DFT results

## PuBr3-type NdBr3, 2D slab, 2 layers
PET-OMat-S+D3(BJ) (machine-learned potential) results
cleavage energy: 0.3 J/m²

## PdNb2S4Se2 in C2/m, sheet, 2 layers
r2SCAN+D3(BJ)-ATM results
cleavage energy: 0.3 J/m²

## ZrSeHI in R3m, #160, 2D slab, 3 layers
PET-MAD-S 1.6+D3(BJ) (machine-learned potential) results
cleavage energy: 0.4 J/m²

## At2Br in C2, sheet, 2 layers
r2SCAN+D3(BJ) results
cleavage energy: 0.2 J/m²